r2SCAN+rVV10 predicts that MnNSiU (P4/nmm) has a formation energy of -0.90 eV/atom.
r²SCAN predicts that Hf₃In₂RuZr₃ (P-62m) has a formation energy of -0.35 eV/atom.
r2SCAN+rVV10 predicts that NaSi2P3 (Cmc21) has a formation energy of -0.28 eV/atom.
r2SCAN+D4 predicts that Cl₄NV (P-1) has a formation energy of -0.92 eV/atom.
r²SCAN gives KNa2BrF2 (P4/mmm) a formation energy of -2.60 eV/atom.
r2SCAN+U predicts that BaNiO2 (Pmmm) has a formation energy of -1.86 eV/atom.
r²SCAN gives Li₂O₅SiTi (P-1) a formation energy of -2.90 eV/atom.
r2SCAN+rVV10 predicts that ThNi (Cmcm) has a formation energy of -0.37 eV/atom.
In the lab, Br2Sn (Pnma) shows a formation enthalpy of -0.8984 eV/atom (298 K). rVV10 gives Br₂Sn (Pmn2₁) a formation energy of -0.79 eV/atom.
r²SCAN gives Be₇C₂Ni (I4/mmm) a formation energy of -0.25 eV/atom.
r2SCANh predicts that BaC₂CdO₆ (R-3) has a formation energy of -1.96 eV/atom.
r²SCAN predicts that Be₂Ge₂Zr (P-3m1) has a formation energy of -0.28 eV/atom.